Calculated properties

ZnAl4P4S (No. 160), with the lattice vectors of ZnGa4P4S by r2SCAN+SOC → calculated band gap 1.88 eV
Ca2Cu3Si5 (No. 72) by r2SCAN → reflectance at a wavelength of 450 nm 52 %, reflectance at a wavelength of 550 nm 51 %, reflectance at a wavelength of 633 nm 50 %, reflectance at a wavelength of 650 nm 49 %
AgSe3I (No. 53), absolute temperature 300 K by r2SCAN+rVV10 → cubic force at classical thermal amplitudes (% of harmonic) 22, Γ_4ph as a percentage of Γ_total for heat-carrying phonons 18, wave-like tunneling share of κL in percent 23
Lu4SnC2Bi (P-6m2), on the lattice of Lu4SnC2Sb by PET-OMat-S (machine-learned potential) (remark: without LO-TO splitting) → highest-frequency Γ mode without LO–TO splitting 480 cm-1
Sc3Fe2RhGe3 (No. 38) by r2SCAN → zz component of the Fe electric-field-gradient tensor in its principal axis system 5.97 ×10²¹ V/m², EFG asymmetry parameter η at the Fe site 0.41, zz component of the Rh electric-field-gradient tensor in its principal axis system -3.35 ×10²¹ V/m², EFG asymmetry parameter η at the Rh site 0.96
Cs3Sr2CeSe6 (No. 12) by HSE06 → calculated energy gap for one spin direction 2.34 eV
PtSnS (No. 29), electrons by r2SCAN + SOC (remark: The undoped crystal's own electrons and holes change the coefficient by 10 μV/K or more up to 10¹⁹ per cm³ at 900 K, and the second set's often at heavier doping and lower temperature too. Those values hang on the gap, and on giving electrons and holes the same relaxation time. r2SCAN usually makes a gap too narrow. HSE06 gives these bands a gap of 1.03 eV) → Seebeck coefficient α for a doping density of 1e+18/cm³ at 600 K -548 μV/K, Seebeck coefficient α for a doping density of 1e+19/cm³ at 600 K -357 μV/K, Seebeck coefficient α for a doping density of 1e+20/cm³ at 600 K -190 μV/K, Seebeck coefficient α for a doping density of 1e+21/cm³ at 600 K -86 μV/K
MnNiSn (No. 216) by r2SCAN → B0 102 GPa
Ga4AlInN4SbP (No. 8) by r2SCAN → calculated band gap 0.00 eV
PdPbS4 (No. 10) by HSE06+D3(BJ) (remark: doubtful: it includes the strain energy of another functional's geometry) → formation energy -0.14 eV/atom
Na4Au2SbP (No. 38) by r2SCAN shifted to the HSE06 gap → refractive index along the a axis at 589 nm 1.92, refractive index for 589 nm light polarised parallel to the b-axis 3.00, refractive index along the c axis at 589 nm 4.25
InAl4N2As3 (No. 160) by PBEsol → density of states within about 0.2 eV of the Fermi energy 0.086 states/eV per atom
HfO2 (hafnium dioxide) (No. 62) by r2SCAN+rVV10 → formation energy -3.83 eV/atom [lab value: HfO2 (monoclinic, P21/c): formation enthalpy = -1144.7 kJ/mol (298 K)]
Pb3Ge2SeTe4 (No. 160) by PET-OMAD-S (machine-learned potential) → formation energy -0.28 eV/atom
CsKNbCl6 (No. 163) by HSE06 → calculated min. direct gap 1.66 eV
SrAuBi (No. 194) by r2SCAN+rVV10 → distance between the nearest gold and bismuth atoms 2.79 Å, distance between the nearest strontium and gold atoms 3.54 Å